{"formula": "potassium scandium molybdate", "sg": "P3̄m1", "xc": "r²SCAN", "volume [Å³ per atom]": 17.4}